Calculated properties

r2SCAN run on Sr2Ir3CuGe4 in P-4m2 finished: magnitude of CQ(Cu) = 20.4 MHz, highest pure quadrupole resonance frequency of copper = 10.2 MHz
r2SCAN run on B19 MoRh finished: mean net atomic charge of Mo from Bader analysis = 0.67 e, mean net atomic charge of Rh from Bader analysis = -0.67 e
r2SCAN run on Ca4Al2Sn5 in P2/m finished: reflection dip wavelength λ_dip = 480 nm, reflectivity at the dip = 48 %
r2SCAN run on chalcopyrite BeSiN2 (remark: without LO-TO splitting) finished: maximum zone-center phonon frequency (no LO-TO splitting) = 902 cm⁻¹
r2SCAN+rVV10 with HSE06 band edges run on cubic CeO2(111) on rhombohedral Bi2Te2Se(0001) finished: valence-band offset (film minus the substrate) = -1.99 eV
r2SCAN+rVV10 run on C9H7BrN2O4 in P2_1 finished: calculated band-gap energy = 2.16 eV
r2SCAN with HSE06 band edges run on GaO in P4_12_12, fluorine-for-oxygen substitution (remark: further charges may be stable) finished: trap level Et − Ev (1+/1−) = 3.00 eV, trap depth Ec − Et (1+/1−) = 1.86 eV
r2SCAN with spin–orbit coupling run on Sc3Co2In in P4/mmm finished: orbital magnetic moment of cobalt with spins along c = 0.043 μ_B, orbital moment of Co for a-axis magnetisation = 0.048 μ_B
r2SCAN+U run on Cd2FeIrO6 in P2_1/c finished: shortest Ir–O distance = 1.93 Å, shortest Fe–O distance = 1.99 Å, shortest Cd–O distance = 2.23 Å
a dielectric-dependent hybrid with spin–orbit coupling run on Sr0.5Ca0.5SnO3/SrHfO3 heterojunction, coherently strained to (001)-oriented Sr0.5Ca0.5SnO3 (remark: this method failed a lab check: barrier for electrons) finished: conduction-band offset (second layer minus the first layer) = 1.980 eV
r2SCAN run on Gd/BP(110) interface finished: interface energy = -2.07 J/m2
PET-OMat-S (machine-learned potential) run on BaSr2ZrAl2O9 in P-3m1, ε_biax = +1% in the (0001) plane finished: min. optical phonon freq. at Γ (imag. as negative) = 85.53 cm⁻¹